DFT results

Al2CePt3 (space group P6/mmm, no. 191), Ce 3d core electrons, reference: α-cerium, in space group 225 / DFT (r2SCAN) / core-level shift excluding final-state screening -1.45 eV